AsBi2K8Rb4Sb (space group Imm2, No. 44) | DFT-PBEsol | volume of the conventional unit cell 1412 Å³ | number of formula units Z 2
B2 PdSc | revPBE+D3 | unit cell volume (2 atoms) 34.22 Å³